TiMo3V2N6 (P3m1, no. 156) by vdW-DF2 → unit cell volume 122.6 Å³, number of atoms in the cell 12
TiFeCuSb (F-43m) by r2SCAN → unit cell volume 233.8 Å³, number of formula units Z 4
InAu2Sb (R-3m, no. 166) by r2SCAN → unit-cell volume (hexagonal axes, Z = 3) 274.4 Å³
Ga3AlAs3Bi (R3m, no. 160) by r2SCAN → unit cell volume (hexagonal axes, 24 atoms) 598.4 Å³
magnesium gallium oxide (Cmce, no. 64) by HSE06 → conventional cell volume 305.4 Å³, number of formula units Z 4
PdCu2Sn4 (R-3m, no. 166) by MACE-MPA-0 (machine-learned potential) → conventional cell volume (hexagonal axes) 445.2 Å³, number of formula units Z 3
GePb2C2Sn (I-4m2, no. 119) by HSE06 → unit cell volume 262.4 Å³, number of atoms in the cell 12
CoMnFeOsO6 (R3, no. 146) by r²SCAN+U → unit cell volume (hexagonal axes) 318.9 Å³, number of atoms in the cell 30
manganese(II) selenide (P-6m2, no. 187) by PBE → cell volume (2 atoms) 38.62 Å³, volume per atom 19.31 Å³
titanium diphosphide (C2/m, no. 12) by r2SCAN → unit cell volume 186.0 Å³, number of formula units Z 4
MnNiO2 (P4/mmm) by PBE → unit cell volume 40.00 Å³, number of formula units Z 1
BiCuIrO5 (P-1, no. 2) by r²SCAN+U → unit-cell volume (16 atoms) 191.2 Å³
Zn2HgTe3 (P1, no. 1) by PBEsol → cell volume (12 atoms) 321.0 Å³
GaIn2N3 (P3m1, no. 156) by PBEsol → cell volume 84.72 Å³, number of atoms in the cell 6, volume per atom 14.12 Å³
CaRhIrAs2 (I-4m2, no. 119) by r2SCAN → volume of the conventional unit cell 187.8 Å³, number of formula units Z 2
silver orthoarsenate (P-43n, no. 218) by r2SCAN → conventional cell volume (Z = 2) 231.7 Å³, volume per atom 14.48 Å³